Q: What does r²SCAN+rVV10 give for the (11-20) surface of KNbTe2 (space group P63/mmc)?
A: The surface energy σ is 0.5 J/m2.

Q: What does DFT (r2SCAN) give for a (100)-oriented surface of barium metatantalate (space group Fm-3m)?
A: The surface energy σ is 1.1 J/m2.

Task: estimate the DFT (r2SCAN) result for a (111)-oriented surface of beta-yttrium pyrosilicate (space group C2/m) (top layer O, then YO).
Answer: surface energy σ 1.4 J/m2

Task: estimate the DFT (r2SCAN) result for a (11-1)-oriented surface of Sn3SrSe4 (space group Pm).
Answer: surface energy σ 0.3 J/m2

Task: estimate the SevenNet-l3i5 (machine-learned potential) result for a (110)-oriented surface of In5YCa4 (space group P4/mmm) (film 5.4 angstroms in thickness).
Answer: surface energy σ 0.5 J/m2

Task: estimate the SevenNet-l3i5 (machine-learned potential) result for the (010) surface of NbCo6Al5 (space group Cmmm) (18.3 Å film).
Answer: surface energy σ 1.8 J/m2

Q: What does r²SCAN+rVV10 give for the (111) surface of BaSrAg2Bi2 (space group Pnnm)?
A: The surface energy σ is 0.7 J/m2.

Task: estimate the r²SCAN+rVV10 result for a (101)-oriented surface of Ga3InSe4 (space group Pnma).
Answer: surface energy σ 0.4 J/m2

Task: estimate the DFT (r2SCAN) result for a (110)-oriented surface of Hg2AgBS4 (space group I-42m).
Answer: surface energy σ 0.3 J/m2

Task: estimate the DFT (PBEsol) result for the (011) surface of KCaAg8Au2 (space group Pmmm).
Answer: surface energy σ 0.8 J/m2

Q: What does DFT (r2SCAN) give for a (100)-oriented surface of Ti2GeSi (space group P2_1/m) (top layer TiSi, then Ge)?
A: The surface energy σ is 1.7 J/m2.

Task: estimate the DFT (r2SCAN) result for a (100)-oriented surface of K2Hf3O8 (space group P2_1/m).
Answer: surface energy σ 0.2 J/m2

Q: What does DFT (r2SCAN) give for the (100) surface of Gd2Pd2O7 (space group Imma)?
A: The surface energy σ is 1.8 J/m2.

Q: What does r²SCAN+D4 give for a (10-10)-oriented surface of Zn2MgF6 (space group P-31m) (film 8.8 angstroms in thickness)?
A: The surface energy σ is 0.9 J/m2.

Task: estimate the r²SCAN+D4 result for a (0001)-oriented surface of h-boron nitride (space group P6_3/mmc).
Answer: surface energy σ 0.2 J/m2

Task: estimate the DFT-LDA result for a (100)-oriented surface of GaPd2BaSb (space group P4/nmm) (film 6.9 angstroms in thickness) (remark: doubtful: it includes the strain energy of another functional's geometry).
Answer: surface energy σ 1.1 J/m2

Task: estimate the r²SCAN+rVV10 result for the (103) surface of KInSb4 (space group Pnma).
Answer: surface energy σ 0.6 J/m2

Task: estimate the DFT (r2SCAN) result for the (001) surface of UReC2 (space group Pnma) (ending in C over U).
Answer: surface energy σ 2.5 J/m2

Q: What does DFT-LDA give for a (001)-oriented surface of RuNbP (space group Pnma) (film 10.7 angstroms in thickness) (remark: doubtful: it includes the strain energy of another functional's geometry)?
A: The surface energy σ is 3.2 J/m2.

Task: estimate the r²SCAN+rVV10 result for the (0001) surface of As3TeSe2 (space group P-3m1).
Answer: surface energy σ 0.2 J/m2

Task: estimate the HISS result for the (010) surface of Zr5FePt2 (space group Pbam) (10.3 Å film) (remark: doubtful: it includes the strain energy of another functional's geometry).
Answer: surface energy σ 1.9 J/m2

Q: What does DFT (r2SCAN) give for the (3-1-24) surface of Si13C14P (space group R3)?
A: The surface energy σ is 3.2 J/m2.

Q: What does DFT (r2SCAN) give for a (114)-oriented surface of Al5Mn3 (space group I4/mmm)?
A: The surface energy σ is 1.3 J/m2.

Q: What does DFT (r2SCAN) give for a (10-11)-oriented surface of NaK2Cl3 (space group P-3m1)?
A: The surface energy σ is 0.3 J/m2.